Simulation summary

At the PBEsol+DMFT level, a (0001) slab of Ti₂Pd₂Sn (R-3m, no. 166) (14.2 Å slab) shows an electronic specific heat coefficient of 15.775 mJ/(mol K²).